Calculated properties

| compound | symmetry | method | remark | result |
|---|---|---|---|---|
| Co3H2K2O10V2 | #12 | r2SCAN+U | - | E_above_hull 0.0 meV atom⁻¹; crystal density 3.76 g cm⁻³ |
| tetragonal MoNd2O6 | #142 | DFT-r2SCAN | 4f levels left out | E_above_hull 0.0 meV atom⁻¹; crystal density 6.21 g cm⁻³ |
| Ag2CdZnF8 | P-1 | DFT-r2SCAN | - | E_above_hull 45 meV atom⁻¹; E_coh 3.17 eV per atom; crystal density 5.36 g cm⁻³ |
| CNa5NiO5 | #25 | r2SCAN+U | - | E_above_hull 53 meV atom⁻¹; crystal density 2.49 g cm⁻³ |